DFT results

Sr3Pd2Ag4 in C2/m by r2SCAN meta-GGA -> energy above hull 41 meV/atom, cohesive energy 3.16 eV/atom, states at Fermi level 0.31 per eV per atom, unenhanced Sommerfeld coefficient 6.57 mJ/(mol K²), density 6.61 g/cm³
bismuth titanium sulfide (BiTi4S8) in F-43m by r2SCAN meta-GGA -> energy above hull 95 meV/atom, cohesive energy 4.72 eV/atom, states at Fermi level 0.50 per eV per atom, unenhanced Sommerfeld coefficient 15.2 mJ/(mol K²), density 3.89 g/cm³, formation energy with spin-orbit coupling -1.268 eV/atom